Calculated properties

BaPbSn2O6 (Pmm2) | LAK | cell volume V: 142.2 Å³ | number of atoms in the cell: 10 | volume per atom: 14.22 Å³